## MgO3Se (Pnma)
r²SCAN results
volume of the unit cell (Z = 4): 227.6 Å³
volume per atom: 11.38 Å³

## NbSb2Ta (C2/m)
r²SCAN+rVV10 results
volume of the unit cell: 1024 Å³
number of formula units Z: 12

## tetragonal rutile-type O2Sn
optB88-vdW results
volume of the unit cell (Z = 2): 75.99 Å³

## Hf3N4Zr (P2/m)
PBEsol results
volume of the unit cell: 91.53 Å³
number of formula units Z: 1

## Al2Bi2Te5 (P-3m1)
rev-vdW-DF2 results
volume of the unit cell: 268.1 Å³
number of formula units Z: 1

## Cs5LaBi4Te10 (C2/m)
r²SCAN+rVV10 results
volume of the unit cell: 3266 Å³
number of atoms in the cell: 80

## BW2 (I4/mcm)
PBEsol results
volume of the unit cell (12 atoms): 145.6 Å³

## SSm (Fm-3m)
MACE-MPA-0 (a learned potential that was trained on PBE), at its own relaxed structure and not DFT's results
volume of the unit cell (Z = 4): 182.2 Å³

## pyrochlore Bi2Sn2O7 (Fd-3m)
r²SCAN+D3(BJ)-ATM results
volume of the unit cell: 1192 Å³
number of formula units Z: 8

## B3Ni4 (C2/c)
PBEsol results
volume of the unit cell: 231.6 Å³
number of atoms in the cell: 28

## Al5As3GaP3 (P3m1)
PBEsol results
volume of the unit cell: 259.2 Å³
number of atoms in the cell: 12

## Li12Cu5Cl9 (Amm2)
rev-vdW-DF2 results
volume of the unit cell (52 atoms): 820.6 Å³

## hexagonal GaN
optB88-vdW results
volume of the unit cell (4 atoms): 47.38 Å³

## BrEu3O4 (Cmcm)
r²SCAN+rVV10 results
volume of the unit cell: 579.5 Å³
number of formula units Z: 4
volume per atom: 18.11 Å³

## ordered In0.5Al0.5Se (I4/mcm)
r²SCAN+rVV10 results
volume of the unit cell: 405.4 Å³
number of atoms in the cell: 16

## GaRhZr (Pnma)
PBEsol results
volume of the unit cell: 199.5 Å³
number of atoms in the cell: 12